DFT results

r²SCAN+rVV10 gives NiAs-type PtSb in P63/mmc a unit cell volume of 82.56 Å³, a number of formula units Z of 2 and a volume per atom of 20.64 Å³.
PET-OMat-S (machine-learned potential) gives VMoSi3Ge in Cm a unit cell volume of 164.3 Å³ and a number of atoms in the cell of 12.
DFT (r2SCAN) predicts that PbBe35(CN2)36 in I-42m has a unit cell volume (288 atoms) of 2791 Å³.
DFT (PBEsol) gives KLiNbCl6 in F-43m a unit cell volume of 894.5 Å³ and a number of atoms in the cell of 36.